1. In2N (space group P3m1): PET-MAD, harmonic, on a structure that the potential relaxed and DFT didn't frequency of the softest zone-centre optic mode with a machine-learning interatomic potential (negative when imaginary) 3 cm-1, ML-potential frequency of the top Gamma-point phonon excluding the LO shift 597 cm-1, phonon ω<sub>min</sub> over cell-doubling q (ML potential, < 0 if imaginary) -20 cm-1, MLIP minimum phonon frequency ω<sub>min</sub> (negative if imaginary, otherwise 0) -20 cm-1, highest phonon frequency from a machine-learned interatomic potential 597 cm-1
2. BaGe<sub>2</sub>NbN<sub>5</sub> (space group R3m): PET-MAD, harmonic, on a structure that the potential relaxed and DFT didn't frequency of the softest zone-centre optic mode with a machine-learning interatomic potential (negative when imaginary) 95 cm-1, ML-potential frequency of the top Gamma-point phonon excluding the LO shift 922 cm-1, phonon ω<sub>min</sub> over cell-doubling q (ML potential, < 0 if imaginary) 32 cm-1, MLIP minimum phonon frequency ω<sub>min</sub> (negative if imaginary, otherwise 0) 0 cm-1, highest phonon frequency from a machine-learned interatomic potential 948 cm-1, mean phonon frequency ⟨ω⟩ (MLIP) 394 cm-1